[r2SCAN meta-GGA] BiOsSe (No. 14): calculated lowest direct energy gap with spin–orbit effects = 0.83 eV
[DFT-LDA] Sc4HfN5 (Immm): atomic volume = 11 Å³/atom
[r2SCAN+rVV10 with HSE06 band edges] rocksalt PbTe (No. 225), tellurium-site oxygen: FWHM at room temperature of the luminescence from hole capture by a centre of charge -2 = 0.33 eV
[PBEsol+U] V4O7 (No. 2) (remark: without LO-TO splitting): highest-frequency Γ mode without LO–TO splitting = 724 cm⁻¹
[r2SCAN meta-GGA] La2Pd3AuSi4 (P-4m2): rigidity modulus = 57.8 GPa, E-modulus = 151 GPa, lateral contraction ratio ν = 0.30, calculated density = 8.08 g/cm³, hydrostatic bulk modulus = 128 GPa, A_U = 0.42
[HSE06 hybrid DFT] zincblende Si0.5Ge0.5 (No. 216), germanium-site tin neighboring oxygen at an interstitial site, ordered arrangement of the alloy atoms (remark: Sn_Ge–O_i(0) can rearrange into a lower defect; Sn_Ge(0) can rearrange into a lower defect): E_bind ((Sn_Ge–O_i)^0 formed from Sn_Ge^0 + O_i^0, energy released on pairing) = -0.10 eV
[r2SCAN+rVV10] ordered Ba0.25Sr0.75S (No. 123): band gap pressure coefficient = -40.0 meV/GPa, calculated bandgap volume deformation potential α_V = 2.07 eV, calculated derivative of the smallest direct gap with respect to ln V = 2.07 eV, hydrostatic bulk modulus = 51.8 GPa
[r2SCAN meta-GGA] Sr6CaSn(BO3)6 (No. 148): B quadrupolar coupling constant C_Q (absolute value) = 2.60 MHz, position of the highest-frequency peak in the boron NQR spectrum = 1.33 MHz
[r2SCAN+rVV10] Cs3NdPm2Te6 (No. 12) (remark: 4f levels left out): calculated E_g (direct) = 2.01 eV, calculated band gap with SOC = 1.21 eV, calculated lowest direct energy gap with spin–orbit effects = 1.88 eV
[r2SCAN meta-GGA] Y2Pt9Al16 (No. 71): interband part of Im ε(ω) at a photon energy of 0.5 eV = 71, interband part of Im ε(ω) at a photon energy of 0.75 eV = 41, interband part of Im ε(ω) at a photon energy of 1 eV = 34, interband part of Im ε(ω) at a photon energy of 1.25 eV = 25, interband part of Im ε(ω) at a photon energy of 1.5 eV = 19, interband part of Im ε(ω) at a photon energy of 2 eV = 16
[r2SCAN meta-GGA] ScBe2 (P6/mmm): calculated band gap = 0.0 eV
[r2SCAN meta-GGA] Zr6CN (No. 163): V_zz(Zr) = -12.8 ×10²¹ V/m², EFG asymmetry parameter η at the Zr site = 0.29, Zr quadrupolar coupling constant C_Q (absolute value) = 54.3 MHz, position of the highest-frequency peak in the zirconium NQR spectrum = 16.0 MHz, V_zz(C) = -0.09 ×10²¹ V/m², EFG asymmetry parameter η at the C site = 0.00
[r2SCAN+D3(BJ)] PNO2F6 (No. 65): lowest ω_opt(Γ) (< 0 if imaginary) = 22.49 cm⁻¹
[LDA (VWN)] Hf2PtSSe5 (No. 156), at a pressure of 4 GPa: DOS within ~0.2 eV of E_F = 0.126 states/eV per atom
[r2SCAN+rVV10] Fd-3m PrPt2(111) on P-6m2 WC(10-10): work of separation (WoS) = 3.44 J m-2, minimum distance across the interface d_min = 2.05 Å, CPD = -1.89 eV
[r2SCAN+rVV10 with HSE06 band edges] CdAs2 (No. 98), arsenic-site oxygen, in the growth regime where the defect forms most readily (remark: further charges may be stable): formation energy (charge +1, Fermi level at VBM) = 1.06 eV, formation energy (charge 0, Fermi level at VBM) = 1.98 eV, formation energy (charge -1, Fermi level at VBM) = 2.96 eV
[MS1] Mg2MoInO6 (No. 146), -1% equibiaxial strain in (0001): magnetization M = 0.1 Bohr magnetons per atom
[r2SCAN+DMFT at 600 K with a fixed double counting, paramagnetic] VPdAu (No. 44), double counting: fixed, bands: r2scan, kelvin: 600: charge gap of the paramagnetic DMFT solution = 0.0 eV, largest screened local moment along one axis from paramagnetic DMFT = 1.06 Bohr magnetons, maximum instantaneous local moment along a single axis (DMFT) = 2.24 Bohr magnetons
[PBE0] fluorite CaF2, fluorine-site oxygen neighboring a vacancy on the fluorine sublattice: E_bind ((O_F–V_F)^+1 formed from O_F^0 + V_F^+1, energy released on pairing) = 0.18 eV, E_bind ((O_F–V_F)^0 formed from O_F^-1 + V_F^+1, energy released on pairing) = 0.66 eV, E_bind ((O_F–V_F)^-1 formed from O_F^-1 + V_F^0, energy released on pairing) = 0.06 eV, E_bind ((O_F–V_F)^-2 formed from O_F^-1 + V_F^-1, energy released on pairing) = -0.59 eV
[r2SCAN+rVV10] ordered InSb0.5P0.5 (No. 122): magnetization M = 0.0 Bohr magnetons per atom
[HSE06 hybrid DFT] PbNbP2O8 (No. 12) (remark: doubtful: a missing or small moment may come from starting with too little spin, or none): calculated band gap = 0.0 eV
[r2SCAN+rVV10] NiZnTe (No. 216): heat of formation = -0.2 eV/atom
[isotropic Eliashberg theory in r2SCAN] TaNb6Al (Pm-3): isotropic Eliashberg T_c = 3.3 K
[r2SCAN and r2SCAN+rVV10] ZnMoTeO6 (No. 18) (remark: signs depend on the cell's orientation): ionic contribution to the clamped EO tensor element r52 = -3.11 pm/V, ionic contribution to the clamped EO tensor element r41 = -2.03 pm/V, ionic contribution to the clamped EO tensor element r63 = -1.10 pm/V
[r2SCAN meta-GGA] SrAg2ZnF8 (P-1): magnetization M = 0.0 Bohr magnetons per atom
[r2SCAN + spin-orbit coupling] MnNi2Cu (No. 139): orbital moment of Ni for c-axis magnetisation = 0.024 Bohr magnetons, orbital moment of Cu for c-axis magnetisation = 0.002 Bohr magnetons, copper orbital moment m_orb for S ∥ a = 0.003 Bohr magnetons
[PET-OMat-S+D3(BJ) (machine-learned potential)] CdHg2Zn3Te6 (Pmm2): lowest ω_opt(Γ) (< 0 if imaginary) = 18.69 cm⁻¹, mean κ_lat (T = 300 K) = 1.222 W/mK, isotopically pure lattice thermal conductivity κ_pure at room temperature, averaged over x, y and z = 1.236 W/mK
[r2SCAN meta-GGA] BaMgPtGa2 (No. 44): barium 5d density of states at the Fermi energy per eV per barium atom = 0.47, platinum 5d density of states at the Fermi energy per eV per platinum atom = 0.25, gallium 4s density of states at the Fermi energy per eV per gallium atom = 0.052, gallium 4p density of states at the Fermi energy per eV per gallium atom = 0.49
[r2SCAN meta-GGA] La2PdO4 (Cmce): electron occupation of the 5d subshell per lanthanum atom = 1.2, band center ε_5d − E_VBM of occupied La states = -2.44 eV, electron occupation of the 4f subshell per lanthanum atom = 0.2, band center ε_4f − E_VBM of occupied La states = -1.50 eV, electron occupation of the 4d subshell per palladium atom = 8.6, band center ε_4d − E_VBM of occupied Pd states = -2.30 eV
[r2SCAN meta-GGA] Sc8Ni2Ag (No. 12): heat of formation = -0.2 eV/atom
[r2SCAN meta-GGA] TiW4B6 (No. 65): heat of formation = -0.6 eV/atom
[r2SCAN meta-GGA] Ca2Au3Al4Ge2 (No. 65): C11 = 121 GPa, C12 = 80.3 GPa, C13 = 52.3 GPa, C22 = 159 GPa, C23 = 57.1 GPa, C33 = 125 GPa